First-principles data

Calculations on Na4Pb [I4/m] with r²SCAN yield a hyperbolic bandwidth of 0.00 eV and a mean ε2 over 800–2500 nm (interband only, no Drude term) of 22.
Calculations on PdRhTe4 [P2/m] with r²SCAN+rVV10 yield a hyperbolic bandwidth of 0.00 eV and a mean ε2 over 800–2500 nm (interband only, no Drude term) of 38.
With r²SCAN, we obtain for Zr6IrAs2 [P-62m] a hyperbolic bandwidth of 0.00 eV and a mean ε2 over 800–2500 nm (interband only, no Drude term) of 38.
With r²SCAN+rVV10, we obtain for CsCePdS3 [P21/m] a hyperbolic bandwidth of 0.22 eV and a mean ε2 over 800–2500 nm (interband only, no Drude term) of 4.0.
Calculations on Sr3Mg3Zn8 [Immm] with r²SCAN yield a hyperbolic bandwidth of 0.00 eV and a mean ε2 over 800–2500 nm (interband only, no Drude term) of 50.
With r²SCAN, we obtain for MgPd6Si4 [P-6m2] a hyperbolic bandwidth of 0.00 eV and a mean ε2 over 800–2500 nm (interband only, no Drude term) of 36.
Calculations on YScPdPt [Amm2] with r²SCAN yield a hyperbolic bandwidth of 0.00 eV and a mean ε2 over 800–2500 nm (interband only, no Drude term) of 31.
Calculations on CaCo2B2N [I4/mmm] with r²SCAN yield a hyperbolic bandwidth of 0.00 eV and a mean ε2 over 800–2500 nm (interband only, no Drude term) of 24.
Calculations on Sc3HfZr2 [Pmmn] with r²SCAN yield a hyperbolic bandwidth of 0.00 eV and a mean ε2 over 800–2500 nm (interband only, no Drude term) of 46.
With r²SCAN, we obtain for Ba8Ag2Au3 [Cmmm] a hyperbolic bandwidth of 0.00 eV and a mean ε2 over 800–2500 nm (interband only, no Drude term) of 28.
With r²SCAN, we obtain for In8Bi [I4/mmm] a hyperbolic bandwidth of 0.00 eV and a mean ε2 over 800–2500 nm (interband only, no Drude term) of 63.
With r²SCAN, we obtain for MgNi5Ga4 [P4/mmm] a hyperbolic bandwidth of 0.00 eV and a mean ε2 over 800–2500 nm (interband only, no Drude term) of 15.